Calculated properties

crystal; space group; theory; remark; result
BiSb; Fm-3m, no. 225; r2SCAN+rVV10; -; "unit cell volume 252.4 Å³; number of formula units Z 4"
Zn4Ni2Cu2SiGe; P2/m, no. 10; r2SCAN+rVV10; -; unit cell volume (10 atoms) 134.2 Å³
NbTaS5; I4mm, no. 107; DFT (LDA); -; unit cell volume (Z = 2) 459.9 Å³
Sn3Au2PdCa3; P-62m, no. 189; DFT-r2SCAN; -; "unit cell volume 208.5 Å³; number of formula units Z 1"
Pt2IrV3; P4/mmm, no. 123; DFT-r2SCAN; -; "unit cell volume 84.24 Å³; number of formula units Z 1; volume per atom 14.04 Å³"
In8P5As3; Pm, no. 6; DFT-PBE; -; "unit cell volume 440.3 Å³; number of formula units Z 1; volume per atom 27.52 Å³"
TiPt2Al5; P2/m; EAM (force field); -; "unit cell volume 126.0 Å³; number of formula units Z 1"
MnCsSe2; I-4m2, no. 119; DFT-r2SCAN; -; "unit cell volume 244.7 Å³; number of atoms in the cell 8"
SiSn; Cm, no. 8; DFT-PBEsol; -; "unit cell volume 427.3 Å³; number of formula units Z 8"
SnHfO4; P-4m2, no. 115; DFT-PBE; -; "unit cell volume 69.82 Å³; number of atoms in the cell 6"
TiMoPtSi3; Amm2; PET-OMAD-S (machine-learned potential); -; "unit cell volume 170.4 Å³; number of formula units Z 2"
V6Pb2BaO18; C2, no. 5; DFT-HSE06; -; "unit cell volume 831.2 Å³; number of atoms in the cell 54"
AuPt3; P4/mmm, no. 123; DFT-r2SCAN; -; unit cell volume (Z = 1) 63.26 Å³
MoTiLi2O6; R3, no. 146; DFT-PBE; -; "unit cell volume (hexagonal axes) 310.9 Å³; number of formula units Z 3"
Ba2MgS2I2; I4/mmm; DFT-r2SCAN; -; "unit cell volume 450.2 Å³; number of atoms in the cell 14"
C16H4Cl4As4; P-1, no. 2; rVV10; -; "unit cell volume 425.5 Å³; number of formula units Z 1"
WMoSi4N8; P-6m2; r2SCAN+rVV10; -; "unit cell volume 144.1 Å³; number of formula units Z 1"
Zr2PtIr3Si4; P-4m2; DFT-r2SCAN; -; unit cell volume (Z = 1) 157.8 Å³
CO2; P4_2/mnm, no. 136; MACE-MPA-0+D3(BJ) (machine-learned potential); doubtful: it relaxed to a cell whose proportions differ from the given one's by over 8%; unit cell volume (6 atoms) 102.5 Å³
BaSeO3; P2_1/m, no. 11; MACE-MPA-0 (machine-learned potential); -; "unit cell volume (Z = 2) 185.2 Å³; volume per atom 18.52 Å³"
SnSc2Se3S; Cm, no. 8; PET-OMat-S (machine-learned potential); -; "unit cell volume 368.3 Å³; number of atoms in the cell 14"
GaN; P6_3/mmc, no. 194; DFT-PBE; -; "unit cell volume 40.00 Å³; number of atoms in the cell 4"
Mo6Ta5Nb; Immm, no. 71; DFT-r2SCAN; -; "unit cell volume 399.3 Å³; number of formula units Z 2; volume per atom 16.64 Å³"
Fr2NaLiTe2; P-4m2; PET-MAD-S 1.6 (machine-learned potential); -; "unit cell volume 234.8 Å³; number of formula units Z 1"